Simulation summary

According to r²SCAN, VMn2Rh (P4/mmm) has a net spin moment of 1.06 μB per atom.
At the HSE level, In substituting for Sn in Tl2Sn2S3 (C2/c) (1 in 8) shows a calculated largest E_g near the Fermi energy of 0.821 eV, a calculated HOMO-LUMO energy gap ΔE_HL of 0.821 eV, a total magnetization of the cell of 1 μ_B and a maximum atom-resolved spin moment of 0.267 μ_B.